First-principles data

| formula | space group | expt. | functional | remark | result |
|---|---|---|---|---|---|
| CaGeO3 | R-3, No. 148 | CaGeO3 (perovskite, Pnma): density = 5.17 g/cm³ | DFT (r2SCAN) | - | energy above the hull (EAH) 83 meV/atom; energy of cohesion 5.35 eV/atom; density ρ 4.61 g/cm^3 |
| Am(SO4)2·4H2O | Fddd, No. 70 | - | r2SCAN+rVV10 | - | energy above the hull (EAH) 10 meV/atom; energy of cohesion 4.17 eV/atom; density ρ 3.81 g/cm^3; E_form (SOC) -1.502 eV/atom |
| C13H10N4S | C2/c, No. 15 | - | r2SCAN+rVV10 | - | energy above the hull (EAH) 317 meV/atom; energy of cohesion 5.08 eV/atom; density ρ 1.45 g/cm^3 |
| GaC5NH5I3 | P-1 | - | r2SCAN+rVV10 | - | energy above the hull (EAH) 135 meV/atom; energy of cohesion 4.36 eV/atom; density ρ 3.19 g/cm^3; E_form (SOC) -0.195 eV/atom |
| C5H10N10O2 | P-1 | - | r2SCAN+rVV10 | - | energy above the hull (EAH) 462 meV/atom; energy of cohesion 4.21 eV/atom; density ρ 1.50 g/cm^3 |
| BiCl6Lu | C2, No. 5 | - | r2SCAN+rVV10 | - | energy above the hull (EAH) 13 meV/atom; energy of cohesion 3.79 eV/atom; density ρ 4.18 g/cm^3; E_form (SOC) -1.855 eV/atom |
| PrBr2 | R3m | - | r2SCAN+rVV10 | 4f levels left out | energy above the hull (EAH) 2 meV/atom; density ρ 5.15 g/cm^3; total magnetization excluding 4f moments 1 μB per formula unit |
| BrIn5S5 | Pmn21, No. 31 | - | DFT (r2SCAN) | - | energy above the hull (EAH) 6 meV/atom; energy of cohesion 3.30 eV/atom; density ρ 4.94 g/cm^3 |
| Na2ZnSnO4 | P2/m | - | DFT (r2SCAN) | - | energy above the hull (EAH) 32 meV/atom; energy of cohesion 4.10 eV/atom; density ρ 5.35 g/cm^3; E_form (SOC) -1.817 eV/atom |
| Na3NbO4 | P2/c, No. 13 | Na3NbO4 (cubic): density = 3.83 g/cm³ | DFT (r2SCAN) | - | energy above the hull (EAH) 8 meV/atom; energy of cohesion 5.06 eV/atom; density ρ 3.90 g/cm^3 |
| O24PSi5YZr5 | C222, No. 21 | - | DFT (r2SCAN) | - | energy above the hull (EAH) 18 meV/atom; energy of cohesion 6.93 eV/atom; density ρ 4.56 g/cm^3 |
| Ca2ZnO2Br2 | I4/mmm | - | r2SCAN+rVV10 | - | energy above the hull (EAH) 40 meV/atom; energy of cohesion 4.48 eV/atom; density ρ 4.35 g/cm^3 |
| BiGaTeO6 | P312 | - | DFT (r2SCAN) | - | energy above the hull (EAH) 0.0 meV/atom; energy of cohesion 4.20 eV/atom; density ρ 7.21 g/cm^3; E_form (SOC) -1.418 eV/atom |
| LaLiS3Sr | Pnma, No. 62 | - | DFT (r2SCAN) | - | energy above the hull (EAH) 0.0 meV/atom; energy of cohesion 4.95 eV/atom; density ρ 3.98 g/cm^3 |
| Au3FeO6 | C2/m, No. 12 | - | r2SCAN+U | - | energy above the hull (EAH) 0.0 meV/atom; density ρ 9.53 g/cm^3; E_form (SOC) -0.640 eV/atom |
| Br6CePt | C2/m, No. 12 | - | r2SCAN+rVV10 | - | energy above the hull (EAH) 119 meV/atom; energy of cohesion 3.55 eV/atom; density ρ 5.25 g/cm^3; E_form (SOC) -1.128 eV/atom |
| KTlTeF6 | P-31c | - | DFT (r2SCAN) | - | energy above the hull (EAH) 113 meV/atom; energy of cohesion 3.47 eV/atom; density ρ 4.35 g/cm^3; E_form (SOC) -2.277 eV/atom |
| MoO7SeZn2 | P21, No. 4 | density = 4.545 g/cm³ (monoclinic, X-ray density) | DFT (r2SCAN) | - | energy above the hull (EAH) 0.0 meV/atom; energy of cohesion 4.44 eV/atom; density ρ 4.53 g/cm^3 |
| CsP2S3Se4Y | C2, No. 5 | - | r2SCAN+rVV10 | - | energy above the hull (EAH) 41 meV/atom; energy of cohesion 3.86 eV/atom; density ρ 3.66 g/cm^3 |
| C10H16N4O7Zn | P-1, No. 2 | - | r2SCAN+rVV10 | - | energy above the hull (EAH) 89 meV/atom; energy of cohesion 4.68 eV/atom; density ρ 1.77 g/cm^3 |
| cubic CdF3K | Pm-3m, No. 221 | - | DFT (r2SCAN) | - | energy above the hull (EAH) 27 meV/atom; energy of cohesion 3.59 eV/atom; density ρ 4.10 g/cm^3 |
| Ba2NiO6Pu | Fm-3m, No. 225 | - | r2SCAN+U | - | energy above the hull (EAH) 0.0 meV/atom; density ρ 7.85 g/cm^3; E_form (SOC) -2.821 eV/atom |
| AgO8RbTc2 | C2/m, No. 12 | - | DFT (r2SCAN) | - | energy above the hull (EAH) 30 meV/atom; energy of cohesion 4.75 eV/atom; density ρ 4.26 g/cm^3 |
| BaCu5La4O12 | P4/m, No. 83 | - | r2SCAN+U | - | energy above the hull (EAH) 12 meV/atom; density ρ 6.87 g/cm^3 |
| RbFe3(SeO4)2(OH)6 | R-3m | - | r2SCAN+U | - | energy above the hull (EAH) 0.0 meV/atom; density ρ 3.71 g/cm^3 |
| Cl3Cs | Pnma, No. 62 | - | r2SCAN+rVV10 | - | energy above the hull (EAH) 0.0 meV/atom; energy of cohesion 2.51 eV/atom; density ρ 3.04 g/cm^3 |
| As2S3 | Pnma, No. 62 | As2S3 (auripigment (orpiment), P21/c): density = 3.49 g/cm³; As2S3 (phase not stated): cohesive energy = 3.32 eV per atom (heats of formation) | r2SCAN+rVV10 | - | energy above the hull (EAH) 46 meV/atom; energy of cohesion 3.20 eV/atom; density ρ 3.71 g/cm^3 |
| LiO8W2Yb | P2/c, No. 13 | density = 7.89 g/cm³ (single crystal, X-ray density) | DFT (r2SCAN) | - | energy above the hull (EAH) 0.0 meV/atom; energy of cohesion 6.17 eV/atom; density ρ 7.83 g/cm^3; E_form (SOC) -2.652 eV/atom |
| IrMgNd2O6 | P21/c, No. 14 | - | DFT (r2SCAN) | 4f levels left out | energy above the hull (EAH) 0.0 meV/atom; density ρ 8.22 g/cm^3; total magnetization excluding 4f moments 0.00 μB per formula unit; E_form (SOC) -2.741 eV/atom |
| Cs3Pu2Cl9 | R-3c | - | r2SCAN+U | - | energy above the hull (EAH) 7 meV/atom; density ρ 4.21 g/cm^3 |
| GeMgO12S3 | R3c, No. 161 | - | DFT (r2SCAN) | - | energy above the hull (EAH) 3 meV/atom; energy of cohesion 4.52 eV/atom; density ρ 2.95 g/cm^3 |
| RbAc2NpO6(O2) | P2/m | - | DFT (r2SCAN) | - | energy above the hull (EAH) 81 meV/atom; energy of cohesion 5.70 eV/atom; density ρ 7.36 g/cm^3; E_form (SOC) -2.825 eV/atom |